Simulation summary

tetragonal Ag1 Fe1 Ga1 (P4/nmm, tetragonal) | DFT-r2SCAN | magnetic moment per atom: 0.8 Bohr magnetons per atom
orthorhombic O3 Sr1 Zn2 (Immm, orthorhombic) | DFT-r2SCAN | magnetic moment per atom: 0.0 Bohr magnetons per atom